Calculated properties

| Formula | Space group | Theory | Volume of the unit cell (Z = 2) [Å³] | Volume per atom [Å³] |
|---|---|---|---|---|
| GaAl11 | Amm2 | RPBE | 400.3 | 16.68 |